Calculations on NaBe2(BO3)F2 (No. 155) with r2SCAN yield a volume of the conventional unit cell (hexagonal axes) of 273.0 Å³, a number of atoms in the cell of 27 and a volume per atom of 10.11 Å³.
With AM05, we obtain for Zr2CN (P4/mmm) a unit-cell volume (4 atoms) of 49.17 Å³ and a volume per atom of 12.29 Å³.
With PET-OMat-S (machine-learned potential), we obtain for RbErS2 (No. 194) a unit cell volume of 216.9 Å³ and a number of formula units Z of 2.
With vdW-DF-C09, we obtain for In7GaWSe7 (No. 156) a unit cell volume of 429.4 Å³ and a number of formula units Z of 1.
Calculations on cubic Mg2Si with LDA yield a unit cell volume (12 atoms) of 250.0 Å³.
With LAK, we obtain for TiTaCN (No. 123) a volume of the conventional unit cell of 42.42 Å³ and a number of formula units Z of 1.
With mBEEF, we obtain for BaMgIn3 (I-4m2) a cell volume (10 atoms) of 294.7 Å³.
With MACE-MPA-0 (machine-learned potential), we obtain for Nb2AlGa (P2/c) a volume of the unit cell of 266.3 Å³ and a number of formula units Z of 4.
With r2SCAN+rVV10, we obtain for Ti4Te5 (No. 15) a cell volume of 1760 Å³ and a number of formula units Z of 8.
Calculations on ordered CuS0.6Se0.4 (No. 160) with PET-OMat-S (machine-learned potential) yield a volume of the unit cell (hexagonal axes, 30 atoms) of 563.1 Å³.
Calculations on FeCo2Ni4 (No. 166) with PBE yield a cell volume (hexagonal axes) of 231.2 Å³, a number of formula units Z of 3 and a volume per atom of 11.01 Å³.
With WC, we obtain for HfTi3S4O4 (No. 65) a unit-cell volume of 349.9 Å³ and a number of formula units Z of 2.